Zr3Ni20P6 in Fm-3m was studied in r²SCAN, where its computed E_g equals 0.00 eV. NaNdO2 in I4_1/amd, #141 was studied in HSE (remark: 4f levels left out), where its computed E_g equals 4.92 eV.